When CO2-I (at 2 GPa) is calculated with r2SCAN+D4 (remark: doubtful), the hole mass (harmonic mean over directions) is 3.404 m_e.

We ran r2SCAN+D3(BJ) on CsNaZnS2 (C2/c) and found that its hole mass (harmonic mean over directions) is 0.906 m_e.

We ran vdW-DF3-opt1 on Mg2Ge2P3As (C2, monoclinic) and found that its hole mass (harmonic mean over directions) is 0.241 m_e.

When La6UO12 (R-3) is calculated with PBEsol, the hole mass (harmonic mean over directions) is 3.915 m_e.

When MgAg2SiO4 (I-4, tetragonal) is calculated with optB88-vdW (remark: doubtful), the hole mass (harmonic mean over directions) is 2.396 m_e.